Calculated properties

Crystal	Symmetry	Theory	Result
C14 YMg2	-	r²SCAN	rms displacement along one axis at 0 K (Y) 0.047 Å; rms displacement along one axis at 0 K (Mg) 0.063 Å
PbCd2Se2Te	P3m1	LDA	volume 25 Å³/atom
ReTe2	P63/mmc	r²SCAN+rVV10	lowest optical phonon at the zone centre (negative if imaginary) 21.42 cm⁻¹
R-3m Ba3As2O8(0001) on I4/mmm Ba2ZrO4(001)	-	r²SCAN+rVV10	work of separation 0.587 J/m²; shortest distance across 2.59 Å; interface dipole -0.315 eV
ScTiCu4ZnAl	P4/mmm	AM05	volume 14 Å³/atom
Li2Tl2GeTe4	Fmm2	r²SCAN+rVV10	energy above hull 21 meV/atom; cohesive energy 2.98 eV/atom; density 6.39 g/cm³; formation energy with spin-orbit coupling -0.504 eV/atom
TaPd2Cu	I4/mmm	PET-OMat-S (machine-learned potential)	formation energy -0.3 eV/atom
Mn6O5F7	P1	r²SCAN+U	electron density of states mass 5.8 m_e; effective density of conduction states at 300 K 3.5e+20 per cm³; distance to the next conduction band of its spin 0.08 eV; hole mass 3.6 m_e; hole density of states mass 3.3 m_e; effective density of valence states at 300 K 1.5e+20 per cm³